DFT results

At the r2SCAN+SOC level, electrons in the conduction band of monoclinic CsO$_8$P$_2$Ta (space group C2/m) shows a Seebeck coefficient at 600 K (doping 1e+18 per cm³) of -673 μV/K, a Seebeck coefficient at 600 K (doping 1e+19 per cm³) of -475 μV/K, a Seebeck coefficient at 600 K (doping 1e+20 per cm³) of -280 μV/K and a Seebeck coefficient at 600 K (doping 1e+21 per cm³) of -115 μV/K.
At the r2SCAN+rVV10 level, Tl4Sc3USe8 (space group R-3m) shows an energy above hull of 18 meV/atom, a cohesive energy of 4.48 eV/atom, a density of 7.07 g/cm³ and a formation energy with spin-orbit coupling of -1.335 eV/atom.
According to r²SCAN, Zr3WN6 (space group Cmc21) has a rms displacement at 298 K (N, a) of 0.072 Å, a rms displacement at 298 K (N, b) of 0.075 Å and a rms displacement at 298 K (N, c) of 0.071 Å.
At the HSE06 level, a rhombohedral CdHg$_3$Se$_2$Te$_2$(11$\bar{2}$0) slab (space group R3m) (11.2 Å slab) (remark: doubtful: it includes the strain energy of another functional's geometry) shows a surface energy of 0.15 J/m2.
According to r²SCAN, monoclinic Cl$_5$LiYb$_2$ (space group C2/c) has a bulk modulus of 40 GPa.
According to r2SCAN+U and HSE06, triclinic MnO$_6$TaZn$_2$ (space group P1) (remark: signs depend on the cell's orientation) has a piezoelectric stress coefficient (e11) of 0.25 C/m², a piezoelectric stress coefficient (e12) of -0.15 C/m², a piezoelectric stress coefficient (e13) of -0.27 C/m², a piezoelectric stress coefficient (e14) of -0.11 C/m², a piezoelectric stress coefficient (e15) of 0.03 C/m² and a piezoelectric stress coefficient (e16) of -0.03 C/m².
According to r²SCAN, monoclinic Au$_4$Sc$_3$Si$_2$ (space group C2/m) (remark: metallic, and in good metals electrons carry most of the heat) has a bulk over shear modulus of 2.45, a longitudinal sound speed of 4.32 km/s, a transverse sound speed of 2.22 km/s, a mean sound speed of 2.49 km/s, a Debye temperature of 282 K and a minimum lattice thermal conductivity of 0.71 W/(m K).
According to r2SCAN+rVV10, monoclinic La$_6$P$_2$Sb$_3$Se (space group C2/m) has a reflectance (450 nm) of 36 %, a reflectance (550 nm) of 31 %, a reflectance (633 nm) of 32 % and a reflectance (650 nm) of 33 %.
At the r2SCAN+D3(BJ) level, monoclinic Ga$_5$InSe$_3$Te$_3$ (space group Cm) (uniaxial [010] strain of +2%) shows a lowest optical phonon at the zone centre (negative if imaginary) of 42.43 cm⁻¹.
According to r²SCAN, orthorhombic In$_4$LaPd$_2$Sr (space group Amm2) has a reflectance (450 nm) of 57 %, a reflectance (550 nm) of 56 %, a reflectance (633 nm) of 52 % and a reflectance (650 nm) of 52 %.
According to r²SCAN, La2Mg2Ru (space group C2/c) has a density of 5.34 g/cm³.
According to r2SCAN+rVV10, monoclinic Ca$_2$GaGeP (space group P2$_1$/m) has a mean Bader basin volume (Ca) of 15.0 Å³, a mean Bader basin volume (Ga) of 22.3 Å³, a mean Bader basin volume (Ge) of 38.0 Å³ and a mean Bader basin volume (P) of 32.7 Å³.